According to Meep, on r2SCAN+rVV10, Ta2AgB3 (P-3m1) has a photomask dense-line image contrast of 96.9 % and a reticle-induced offset in best focus between two pitches of 5.4 nm.

At the Meep, on r2SCAN level, MgZrAl2 (P4/mmm) shows a photomask dense-line image contrast of 91.5 % and a reticle-induced offset in best focus between two pitches of 12.5 nm.

At the Meep, on r2SCAN level, Ti3W (P21/m) shows a photomask dense-line image contrast of 92.6 % and a reticle-induced offset in best focus between two pitches of 14.8 nm.

According to Meep, on r2SCAN, Tb4IrAg (F-43m) has a photomask dense-line image contrast of 94.8 % and a reticle-induced offset in best focus between two pitches of 10.2 nm.

According to Meep, on r2SCAN, IrAl3 (P63/mmc) has a photomask dense-line image contrast of 93.1 % and a reticle-induced offset in best focus between two pitches of 5.6 nm.

At the Meep, on r2SCAN level, Ti3W13 (R-3m) shows a photomask dense-line image contrast of 89.6 % and a reticle-induced offset in best focus between two pitches of 11.8 nm.